hybrid DFT (HSE06) gives Cu₂NiSn (R3m) (under 10 GPa pressure) a DOS near EF (about ±0.2 eV) of 0.301 states/eV per atom.